Formula  Space group  Functional  Remark  Result
ScGaN2  P-4m2  SevenNet-l3i5 (machine-learned potential)  -  unit cell volume 53.00 Å³; number of atoms in the cell 4
In2CuV  P4/mmm  PET-OMat-S (machine-learned potential)  -  unit cell volume 69.40 Å³; number of atoms in the cell 4
hexagonal antiperovskite Ba3NSb  P63/mmc  DFT (r2SCAN)  -  volume of the conventional unit cell 333.1 Å³; number of atoms in the cell 10; volume per atom 33.31 Å³
Au2HfS3  Pm  r2SCAN+rVV10  -  volume of the conventional unit cell 1547 Å³; number of atoms in the cell 72; volume per atom 21.48 Å³
MoZrSe4  Cm  rVV10  -  cell volume 278.3 Å³; number of formula units Z 2
BaSrTi2O6  P4mm  rigid-ion Morse (force field)  doubtful  unit cell volume 124.5 Å³; number of atoms in the cell 10
NbPtCu2Ni2  Imm2  SevenNet-0 (machine-learned potential)  -  cell volume V (12 atoms) 153.8 Å³
CuMnSrGe2  I-4m2  DFT (r2SCAN)  -  cell volume V (Z = 2) 194.5 Å³
Sc2Ge  P63/mmc  DFT (r2SCAN)  -  unit cell volume 117.2 Å³; number of atoms in the cell 6
Zn5La  P6/mmm  DFT (PBEsol)  -  unit cell volume (6 atoms) 104.5 Å³
ICl  P21/c  optB88-vdW  -  volume of the unit cell (16 atoms) 540.8 Å³
Al4Si4C7  R-3m  DFT (r2SCAN)  -  unit-cell volume (hexagonal axes) 488.2 Å³; number of atoms in the cell 45; volume per atom 10.85 Å³
CdSiPAs  I212121  DFT (r2SCAN)  -  volume of the conventional unit cell (16 atoms) 360.6 Å³; volume per atom 22.54 Å³
AlCuAg2Se4  I-4  DFT (r2SCAN)  -  cell volume 379.7 Å³; number of atoms in the cell 16; volume per atom 23.73 Å³
SrCaS4  P4/nbm  PET-OMAD-S (machine-learned potential)  -  cell volume 258.2 Å³; number of formula units Z 2
NbGeP  P4/nmm  DFT (r2SCAN)  -  unit-cell volume (6 atoms) 96.13 Å³
AlCuTa  Amm2  DFT (r2SCAN)  -  cell volume 344.4 Å³; number of formula units Z 8; volume per atom 14.35 Å³
TaWSe3S  Pm  rVV10  -  conventional cell volume 127.6 Å³; number of formula units Z 1
BiBa4I3  P2/c  r2SCAN+rVV10  -  conventional cell volume 690.7 Å³; number of formula units Z 2; volume per atom 43.17 Å³
β-cobalt monoaluminide  -  RPBE  -  unit cell volume (Z = 1) 23.85 Å³; volume per atom 11.93 Å³
GaAu2PdSc4  R-3m  HSE12s  -  volume of the unit cell (hexagonal axes, Z = 3) 458.5 Å³; volume per atom 19.11 Å³
CdI2-type GeI2  P-3m1  DFT (PBEsol)  -  cell volume (3 atoms) 105.5 Å³
Y2SeSTe  Imm2  hybrid DFT (HSE06)  -  cell volume V (10 atoms) 311.5 Å³
NiB (nickel monoboride)  Pnma  DFT (PBEsol)  -  cell volume (Z = 4) 62.92 Å³